With r²SCAN, we obtain for TaNi3Pt4 (I4/mmm) a cell volume V (16 atoms) of 221.4 Å³.